* trigonal Ti2Si2CrC5 (space group #156): PET-OMat-S (machine-learned potential) VRH shear modulus G 69.76 GPa, E_VRH 184.2 GPa, elastic stiffness coefficient c11 306.8 GPa, elastic stiffness coefficient c12 112.1 GPa, elastic stiffness coefficient c13 105.6 GPa, elastic stiffness coefficient c33 278.7 GPa
* tetragonal Pb4SnTe5 (space group #139): MACE-MPA-0 (machine-learned potential) VRH shear modulus G 20.42 GPa, E_VRH 52.01 GPa, elastic stiffness coefficient c11 64.52 GPa, elastic stiffness coefficient c12 39.36 GPa, elastic stiffness coefficient c13 11.12 GPa, elastic stiffness coefficient c33 91.77 GPa
* rhombohedral In3B4P6As (space group #160): PET-OMat-S (machine-learned potential) VRH shear modulus G 43.35 GPa, E_VRH 111.3 GPa, elastic stiffness coefficient c11 125.0 GPa, elastic stiffness coefficient c12 36.25 GPa, elastic stiffness coefficient c13 73.64 GPa, elastic stiffness coefficient c33 206.4 GPa
* monoclinic Ni3Au (space group #12): EAM (force field) VRH shear modulus G 43.96 GPa, E_VRH 119.3 GPa, highest Gamma-point phonon wavenumber of the calculated cell 258.2 cm-1, Poisson's ratio ν_H in the Hill approximation 0.357, polycrystalline P-wave velocity 3.989 km s⁻¹, v_t (polycrystal) 1.880 km s⁻¹